{"compound": "CaScPd2", "space_group": "P4/mmm", "system": "face: (0 0 1)", "method": "r2SCAN", "minimum surface energy among terminations of the (001) plane [J/m^2]": 0.91, "Φ_(001) (most stable termination) [eV]": 3.22}